{"compound": "Na3AlAs2", "space_group": "Ibam", "method": "DFT-LDA", "volume of the conventional unit cell (24 atoms) [Å³]": 548.3}
{"compound": "Ba2FeTaO6", "space_group": "P4/mmm", "method": "GGA-PBEsol", "volume of the conventional unit cell [Å³]": 132.2, "number of formula units Z": 1, "volume per atom [Å³]": 13.22}
{"compound": "Al1 K1 Te2", "space_group": "I4/mcm, no. 140", "method": "r2SCAN meta-GGA", "volume of the conventional unit cell (Z = 4) [Å³]": 524.1}
{"compound": "Pb1 Rh2 Sn3", "space_group": "Fmm2, no. 42", "method": "r2SCAN meta-GGA", "volume of the conventional unit cell (24 atoms) [Å³]": 487.5}
{"compound": "Ag1 Pd7", "space_group": "Fm-3m, no. 225", "method": "BEEF-vdW", "volume of the conventional unit cell (Z = 4) [Å³]": 514.3}
{"compound": "paramontroseite VO2", "space_group": "Pnma, no. 62", "method": "r2SCAN+U", "volume of the conventional unit cell (Z = 4) [Å³]": 128.9}
{"compound": "Co5 Fe2", "space_group": "C2/m, no. 12", "method": "r2SCAN meta-GGA", "remark": "doubtful", "volume of the conventional unit cell [Å³]": 156.1, "number of formula units Z": 2}
{"compound": "Ga5 O12 Y3", "space_group": "Ia-3d, no. 230", "method": "GGA-PBE", "volume of the conventional unit cell [Å³]": 1912, "number of formula units Z": 8, "volume per atom [Å³]": 11.95}
{"compound": "As4 Ge1 Hg2 Sn1", "space_group": "I-42m, no. 121", "method": "SevenNet-0 (machine-learned potential)", "volume of the conventional unit cell [Å³]": 455.7, "number of formula units Z": 2}
{"compound": "Cu3 K1 Li1 Na1 P2", "space_group": "R3m, no. 160", "method": "PET-MAD-S 1.6+D3(BJ) (machine-learned potential)", "volume of the conventional unit cell (hexagonal axes) [Å³]": 429.6, "number of atoms in the cell": 24}
{"compound": "Ge2 W1", "space_group": "I4/mmm, no. 139", "method": "r2SCAN meta-GGA", "volume of the conventional unit cell (6 atoms) [Å³]": 90.37, "volume per atom [Å³]": 15.06}
{"compound": "Br6 Cs5 Na1", "space_group": "C2/m, no. 12", "method": "r2SCAN+rVV10", "volume of the conventional unit cell (24 atoms) [Å³]": 1033}
{"compound": "D03 Fe3Ga", "method": "DFT-LDA", "volume of the conventional unit cell (16 atoms) [Å³]": 175.0}
{"compound": "Ag2PbP2", "space_group": "Cmcm", "method": "r2SCAN meta-GGA", "volume of the conventional unit cell (20 atoms) [Å³]": 434.6}
{"compound": "Nb1 Re1 S8 W2", "space_group": "Pmm2, no. 25", "method": "r2SCAN+D3(BJ)", "volume of the conventional unit cell (12 atoms) [Å³]": 215.5}
{"compound": "graphite (C)", "space_group": "P6_3/mmc, no. 194", "method": "PBE+D3", "volume of the conventional unit cell [Å³]": 35.48, "number of atoms in the cell": 4}
{"compound": "As1 Ga2 P1", "space_group": "P3m1, no. 156", "method": "GGA-PBEsol", "volume of the conventional unit cell (4 atoms) [Å³]": 85.30, "volume per atom [Å³]": 21.32}
{"compound": "Al1 Cs2 H5", "space_group": "P4/mmm, no. 123", "method": "PET-MAD-S 1.6 (machine-learned potential)", "volume of the conventional unit cell (8 atoms) [Å³]": 160.1}
{"compound": "Al1 Sb1", "space_group": "F-43m, no. 216", "method": "GGA-PBE", "volume of the conventional unit cell (8 atoms) [Å³]": 240.4}
{"compound": "tetragonal YNbO4", "method": "r2SCAN meta-GGA", "volume of the conventional unit cell (24 atoms) [Å³]": 296.7}
{"compound": "Ga3 In1 Se4", "space_group": "P3m1, no. 156", "method": "PBEsol+D3", "volume of the conventional unit cell [Å³]": 196.9, "number of formula units Z": 1, "volume per atom [Å³]": 24.62}
{"compound": "N5 Zr4", "space_group": "C2/m, no. 12", "method": "r2SCAN meta-GGA", "volume of the conventional unit cell [Å³]": 237.8, "number of atoms in the cell": 18}
{"compound": "As4 O11 Ta2", "space_group": "P-1, no. 2", "method": "r2SCAN meta-GGA", "volume of the conventional unit cell [Å³]": 498.1, "number of atoms in the cell": 34}
{"compound": "Mo2 O11 V2", "space_group": "Pmmn, no. 59", "method": "r2SCAN+rVV10", "volume of the conventional unit cell [Å³]": 367.5, "number of atoms in the cell": 30, "volume per atom [Å³]": 12.25}